Calculated properties

V6PtZn in Pm-3, no. 200 by PBEsol -> volume 13.2 Å³ per atom
Ba6SnGeO2 in P4/mmm, no. 123, superlattice, 1/1 stacking by BLYP+D3 -> computed band gap 0.00 eV
HfAl4C4 in P-3m1, no. 164, Co in dilute solid solution by r2SCAN (remark: it replaces Al) -> heat of solution at saturation 2.60 eV, change of volume -1.4 Å³ per solute atom, solute moment 1.9 μB
K4GeSe4 in P-43n, no. 218, Ge vacancy defect, multiplicity 6, Wyckoff letter c, fractional position 0.25, 0.5, 0 by r2SCAN+rVV10 with HSE06 band edges (remark: further charges may be stable) -> zero phonon line (electron capture at charge +1) 1.93 eV, relaxation energy (electron capture at charge +1) 0.68 eV, mean phonon energy (electron capture at charge +1) 19 meV, lower bound on the Huang Rhys factor (electron capture at charge +1) 36.4, classical barrier to nonradiative capture (electron capture at charge +1) 0.58 eV, emission peak if radiative (electron capture at charge +1) 1.25 eV
Mn5Au7 in C2/m, no. 12 by TM (remark: doubtful: it includes the strain energy of another functional's geometry) -> formation energy -0.02 eV per atom
CdSnZn2Te4 in I-4, no. 82 by PBEsol -> computed smallest direct gap 1.266 eV
ZrNbW4Cr2N4 in I4mm, +1.2% uniaxial strain along [001] by PBEsol -> volume 11.6 Å³ per atom
CsCdP3O9 in Pnma, no. 62, Cs self-interstitial by DD-RSH-CAM (remark: further charges may be stable) -> transition level above valence band (+1/0) 8.49 eV, transition level below conduction band (+1/0) 1.07 eV
As2Se2S in R3m, no. 160 by HSE06 + spin-orbit coupling -> undoped conductivity over relaxation time (a, 600 K) 0.0011 ×10¹⁸ per Ω m s, undoped conductivity over relaxation time (a, 900 K) 0.050 ×10¹⁸ per Ω m s, undoped conductivity over relaxation time (c, 600 K) 0.00039 ×10¹⁸ per Ω m s, undoped conductivity over relaxation time (c, 900 K) 0.018 ×10¹⁸ per Ω m s
Sb2SnSe5 in P1, no. 1, -0.8% (001) biaxial strain by SevenNet-l3i5+D3(BJ) (machine-learned potential) -> lowest optical phonon at the zone centre (negative if imaginary) 20.61 cm⁻¹
AgBC4N4 (silver tetracyanoborate) in P-43m, no. 215 by r2SCAN + spin-orbit coupling -> valence split off energy 0.19 eV, valence spin splitting 2 meV, conduction spin splitting 0.00 meV
TiTa3Mo2 in P4/mmm, no. 123 by r2SCAN -> states at the Fermi level 1.04 per eV per atom
BeSiP2 in I-42d, Si vacancy by r2SCAN with HSE06 band edges (remark: further charges may be stable) -> emission width at 300 K (electron capture at charge +1) 0.35 eV
BaSn3O4 in P-62c, no. 190 by r2SCAN -> volume 19.5 Å³ per atom
YMn8Fe4 in Cm by r2SCAN (remark: metallic, and in good metals electrons carry most of the heat) -> bulk over shear modulus 1.24, longitudinal sound speed 5.00 km/s, transverse sound speed 3.11 km/s, mean sound speed 3.43 km/s, Debye temperature 421 K, minimum lattice thermal conductivity 1.1 W/(m K)
AlAm3O6 in Cmc2_1, no. 36 by r2SCAN -> energy above hull 20 meV/atom, cohesive energy 5.99 eV/atom, density 9.87 g/cm³, formation energy with spin-orbit coupling -3.284 eV/atom
Sc4Ni2In5 in P2/m, no. 10 by r2SCAN -> width of hyperbolic range 0.00 eV, mean interband ε2 from 800 to 2500 nm 36
YCuSnSe2S in Cmcm, no. 63, n-type conduction by HSE06 + spin-orbit coupling -> Seebeck coefficient at 300 K (doping 1e+18 per cm³) -627 μV/K, Seebeck coefficient at 300 K (doping 1e+19 per cm³) -430 μV/K, Seebeck coefficient at 300 K (doping 1e+20 per cm³) -238 μV/K, Seebeck coefficient at 300 K (doping 1e+21 per cm³) -72 μV/K
Bi3SbS3Te3 in Pm, no. 6 by SevenNet-0+D3(BJ) (machine-learned potential) (remark: without LO-TO splitting) -> highest zone-center phonon frequency 211 cm⁻¹
Bi4MgO8 in P-1, no. 2 by r2SCAN -> hole mass (at 17° from the normal to the ab plane) 1.3 m_e, hole mass (at 27° from b) 1.8 m_e, hole mass (at 16° from a) 2.5 m_e
Cd2Mn3O8 in C2/m, no. 12 by r2SCAN+U -> mean phonon frequency (Cd) 134 cm-1, mean phonon frequency (Mn) 342 cm-1, mean phonon frequency (O) 468 cm-1
ε-nickel nitride, interstitial F atom by r2SCAN -> binding energy of one added F atom 0.15 eV, volume that one added F atom takes up 13.1 Å³, change of the cell's net moment with one F atom added 0.00 μB
Sc4Cu2Ga5 in P2/m by r2SCAN -> plasma frequency 4.18 eV, rms Fermi velocity 4.32 ×10⁵ m/s, resistivity times mean free path 13.0 ×10⁻¹⁶ Ω m², lowest plasma frequency 3.39 eV, highest plasma frequency 5.13 eV, resistivity times mean free path along best axis 9.27 ×10⁻¹⁶ Ω m²
Pb4(BO3)2(SO4) in P2_1/c, no. 14 by r2SCAN shifted to the HSE06 gap -> refractive index at 589 nm (nearly perpendicular to the bc plane) 2.00, refractive index at 589 nm (along b) 2.02, refractive index at 589 nm (at 6° from c) 2.07